Computed values

[DFT (r2SCAN)] Sr₃Pt₇Sn₂ (space group #166): volume of the conventional unit cell (hexagonal axes) = 741.2 Å³, number of formula units Z = 3, volume per atom = 20.59 Å³
[PET-OMat-S+D3(BJ) (machine-learned potential)] Cu₂CdSiSe₄ (space group #121): volume of the conventional unit cell = 353.3 Å³, number of formula units Z = 2, volume per atom = 22.08 Å³
[hybrid DFT (HSE06)] ZrMo₄ (space group #166): volume of the conventional unit cell (hexagonal axes) = 246.4 Å³, number of formula units Z = 3
[DFT (r2SCAN)] Na3YbSi2O7 (space group P63/m): volume of the conventional unit cell = 1037 Å³, number of formula units Z = 6, volume per atom = 13.30 Å³
[r2SCAN+U+rVV10] chromium dibromide (CrBr₂) (space group #58): volume of the conventional unit cell (Z = 2) = 160.7 Å³
[DFT (LDA)] Ba2SnPbO6 (space group C2/m): volume of the conventional unit cell = 294.5 Å³, number of atoms in the cell = 20
[SevenNet-l3i5 (machine-learned potential)] Sr₄In₂C (space group #141): volume of the conventional unit cell = 900.5 Å³, number of atoms in the cell = 28, volume per atom = 32.16 Å³
[DFT (r2SCAN)] Ca₂PdBN₂ (space group #123): volume of the conventional unit cell = 87.54 Å³, number of atoms in the cell = 6
[AM05] Mg₄NAsCl₂ (space group #119): volume of the conventional unit cell = 289.0 Å³, number of atoms in the cell = 16, volume per atom = 18.06 Å³
[BLYP] L12 TaIr₃ (space group #221): volume of the conventional unit cell (4 atoms) = 62.84 Å³
[HSE06+D3] Cd₄Te₂SeS (space group #82): volume of the conventional unit cell (16 atoms) = 472.5 Å³, volume per atom = 29.53 Å³
[DFT (LDA)] Ba4ZrSnO8 (space group C2/m): volume of the conventional unit cell (Z = 2) = 452.4 Å³
[DFT-PBEsol] Co2PtMn (space group Pmmm): volume of the conventional unit cell (4 atoms) = 46.61 Å³
[DFT (r2SCAN)] MgCN2 (space group R-3m): volume of the conventional unit cell (hexagonal axes) = 130.3 Å³, number of formula units Z = 3
[DFT (LDA)] Bi₂AlS₄I (space group #12): volume of the conventional unit cell (16 atoms) = 389.2 Å³
[MACE-MPA-0 (machine-learned potential)] Pb₃SnSe₃Te (space group #160): volume of the conventional unit cell (hexagonal axes) = 739.3 Å³, number of atoms in the cell = 24
[PET-MAD-S 1.6 (machine-learned potential)] Cs2ZnSi (space group Cmcm): volume of the conventional unit cell (Z = 4) = 605.0 Å³
[PET-OMat-S (machine-learned potential)] K₂CaZnSTe₂ (space group #8): volume of the conventional unit cell (14 atoms) = 483.7 Å³, volume per atom = 34.55 Å³
[DFT (r2SCAN)] NaCaSbTe3 (space group P3m1): volume of the conventional unit cell (Z = 1) = 194.9 Å³
[r2SCAN+rVV10] Ru₆Pt₆CuNi₃ (space group #42): volume of the conventional unit cell = 860.2 Å³, number of formula units Z = 4, volume per atom = 13.44 Å³
[hybrid DFT (HSE06)] CaPdPtAu₄ (space group #119): volume of the conventional unit cell (Z = 2) = 261.1 Å³
[DFT-PBEsol] Rh₃InGaS₂ (space group #166): volume of the conventional unit cell (hexagonal axes, Z = 3) = 347.4 Å³
[mBEEF] SrLa₃Mg₄ (space group #123): volume of the conventional unit cell (8 atoms) = 256.6 Å³
[DFT-PBEsol] SrMg₂P₂O₈ (space group #160): volume of the conventional unit cell (hexagonal axes) = 428.7 Å³, number of atoms in the cell = 39
[DFT (LDA)] W2Sn2SSe7 (space group Pm): volume of the conventional unit cell = 292.1 Å³, number of formula units Z = 1
[DFT (r2SCAN)] Ca2Mg2AsSe2Cl (space group Imm2): volume of the conventional unit cell (16 atoms) = 377.6 Å³, volume per atom = 23.60 Å³
[PET-MAD-S 1.6 (machine-learned potential)] Ti₂Ru₅Ir (space group #38): volume of the conventional unit cell = 226.5 Å³, number of formula units Z = 2, volume per atom = 14.15 Å³
[PET-OMAD-S (machine-learned potential)] monoclinic barium bismuth oxide (space group #12): volume of the conventional unit cell = 328.2 Å³, number of atoms in the cell = 20
[DFT (LDA)] LaGa₃Al₄ (space group #123): volume of the conventional unit cell = 154.1 Å³, number of atoms in the cell = 8, volume per atom = 19.27 Å³
[DFT (r2SCAN)] BaThTeO6 (space group P-6c2): volume of the conventional unit cell (Z = 2) = 321.8 Å³, volume per atom = 17.88 Å³
[DFT-PBE] FeCoB₂ (space group #31): volume of the conventional unit cell = 62.95 Å³, number of formula units Z = 2
[AM05] Nb5Mo3 (space group R32): volume of the conventional unit cell (hexagonal axes, 24 atoms) = 408.7 Å³